Computed values

When HgAg2I4 [I-42m] is calculated with PBEsol, the lowest optical phonon at the zone centre (negative if imaginary) is 30.21 cm⁻¹. When the neutral oxygen vacancy in Pd2La2O5 [#84] (O-rich) is calculated with r2SCAN, the formation energy is 3.55 eV.